{"formula": "SnO", "sg": "Pbcm", "xc": "r²SCAN+rVV10", "c-axis hole effective mass [m₀]": 1.0, "effective hole mass parallel to b [m₀]": 2.1, "a-axis hole effective mass [m₀]": 2.5}
{"formula": "C18H14FNO4", "sg": "P2_1", "xc": "HSE06", "theoretical band gap [eV]": 4.06}
{"formula": "amorphous Y2O3 on Si(001)", "xc": "r²SCAN with dielectric-dependent hybrid r²SCAN band edges", "remark": "a learned potential made the glass; this method failed its lab check", "VBO (Si relative to Y2O3) [eV]": 3.19, "IPE barrier Φe [eV]": 2.59, "experiment": "the interface of Si with Y2O3: valence band offset = 1.6 eV (Si's edge is the higher, film, XPS)"}
{"formula": "Li2CrV(P2O7)2", "sg": "P1", "xc": "r²SCAN+U", "absolute value of the nuclear quadrupole coupling constant of vanadium [MHz]": 10.1, "maximum vanadium nuclear quadrupole resonance (NQR) frequency [MHz]": 2.15}